crystal & symmetry & case & method & remark & result & measured \\
\hline
Ga₅As₃Te₃ (111) & Cm & - & r2SCAN & - & surface energy γ 0.6 J/m^2 & - \\
CdHgTe₂ & R3m & - & HSE06+SOC & - & intrinsic conductivity per unit relaxation time (σ/τ) at T = 300 K 0.0021 ×10¹⁸ per Ω m s; intrinsic conductivity per unit relaxation time (σ/τ) at T = 600 K 0.12 ×10¹⁸ per Ω m s; intrinsic conductivity per unit relaxation time (σ/τ) at T = 900 K 0.53 ×10¹⁸ per Ω m s & - \\
In₂RuY & Cmcm & - & r2SCAN & - & L* 76; colour parameter a* 1; b* -6; chroma (C*ab) 6 & - \\
NaFeHfS3 & P-1 & - & r2SCAN & - & closest Fe–S contact distance 2.31 Å; closest Hf–S contact distance 2.52 Å; closest Na–S contact distance 2.86 Å & - \\
AgRbCsF₄ & Cmcm & - & r2SCAN & - & abs(CQ) for Rb 3.93 MHz; maximum rubidium nuclear quadrupole resonance (NQR) frequency 1.97 MHz; electric field gradient Vzz at Ag 6.67 ×10²¹ V/m²; asymmetry parameter η of the Ag EFG tensor 0.00 & - \\
interface between a-Ti₀.₈Si₀.₂O₂ and 1L-MoS₂ & - & - & dielectric-dependent PBE0 & a learned potential made the glass; this method failed its lab check & theoretical Eg of the dielectric 5.257 eV & - \\
LiNb3O8 & P21/c & - & r2SCAN & - & closest Nb–O contact distance 1.83 Å; closest Li–O contact distance 2.10 Å & - \\
AlSbAs2 & Cm & - & PET-OMAD-S (machine-learned potential) & - & lowest q = 0 optical phonon frequency ν_opt (minus sign if imaginary) 98.58 cm⁻¹ & - \\
NiCaSi₃ & I4mm & - & r2SCAN & - & wavelength of the reflectance dip 580 nm; reflectance at the local minimum of the reflection spectrum 48 % & - \\
TaSbO₄ & Pnna & CB electrons & HSE06+SOC & - & Seebeck coefficient at 900 K and a carrier concentration of 1e+18 cm⁻³ -776 μV/K; Seebeck coefficient at 900 K and a carrier concentration of 1e+19 cm⁻³ -578 μV/K; Seebeck coefficient at 900 K and a carrier concentration of 1e+20 cm⁻³ -380 μV/K; Seebeck coefficient at 900 K and a carrier concentration of 1e+21 cm⁻³ -188 μV/K & - \\
Au₂Cs₄PSb & Amm2 & - & r2SCAN+D3(BJ)-ATM & - & mh* (harmonic average over directions) 1.034 mₑ & - \\
PuCu₅Br₁₂ & C2/m & - & r2SCAN+U+rVV10 & - & plasma frequency ωp 0.30 eV; Fermi-surface rms average of vF 0.67 ×10⁵ m/s; product of electrical resistivity ρ and carrier mean free path λ 478 ×10⁻¹⁶ Ω m²; minimum plasma energy ħω_p 0.06 eV; maximum plasma frequency 0.49 eV; ρλ product along the best axis 202 ×10⁻¹⁶ Ω m² & - \\
Ga₂Ir₂NiFeTi₂ & P4̄m2 & - & r2SCAN & - & plasma frequency ωp 3.59 eV; Fermi-surface rms average of vF 3.87 ×10⁵ m/s; product of electrical resistivity ρ and carrier mean free path λ 15.3 ×10⁻¹⁶ Ω m²; minimum plasma energy ħω_p 2.64 eV; maximum plasma frequency 3.98 eV; ρλ product along the best axis 13.0 ×10⁻¹⁶ Ω m² & - \\
beta-Ga2Se3 & Cc & - & B3LYP & - & heat of formation -0.7 eV atom⁻¹ & Ga2Se3 (phase not stated): formation enthalpy = -406 kJ/mol (298 K, emf cell) \\
Pd₂UGe₂ (001) & I4/mmm & top layer half a layer of U, then Ge & r2SCAN & - & workfunction 3.1 eV & - \\
RbLiThS3 & Cmcm & - & HSE06 & - & theoretical smallest direct gap 3.75 eV; theoretical fundamental gap including spin–orbit effects 3.75 eV; theoretical Eg^dir (with SOC) 3.75 eV & - \\
Ti₃ZrPb₄O₁₂ & I4mm & F at the O position (F_O), 2a (0, 0, 0.06), allowed μi giving the lowest defect ΔHf & r2SCAN with HSE06 band edges & further charges may be stable & formation energy (charge +1, Fermi level at VBM) -1.69 eV & - \\
MgAl₂O₄ (100)/Ba₃TiS₅ (001) interface & - & - & r2SCAN+rVV10 & - & shortest interatomic distance across the interface 2.22 Å; potential step due to the interface dipole -1.08 eV & - \\
LuBiB₂O₆ & R3̄ & Ni at the Lu position (Ni_Lu), at the chemical potential limit most favorable to the defect & r2SCAN with HSE06 band edges & - & formation energy (charge 0, Fermi level at VBM) 1.43 eV; formation energy (charge -1, Fermi level at VBM) 2.60 eV; formation energy (charge -2, Fermi level at VBM) 7.29 eV; formation energy (charge -3, Fermi level at VBM) 11.32 eV & - \\
Al₅ScAs₅Se & P1 & - & r2SCAN & - & heat of formation -0.5 eV atom⁻¹ & - \\
GaPt₆Zr & P4/mmm & - & r2SCAN & - & heat of formation -0.8 eV atom⁻¹ & - \\
BaSr2Tl3S3Cl3 & Cm & +2% biaxial strain in the (001) plane & M06-2X & - & theoretical minimum vertical band gap 5.245 eV & - \\
PtBaO₃ & P6₃mc & - & r2SCAN & - & maximum thickness-shear electromechanical coupling coefficient k² 9.3 %; maximum effective transverse piezoelectric coefficient e31,f 0.81 C m⁻²; largest piezoelectric energy harvesting (PEH) figure of merit 4.4 GPa & - \\
AgCuScF6 & C2/c & - & r2SCAN+U & - & theoretical smallest direct gap 1.52 eV & - \\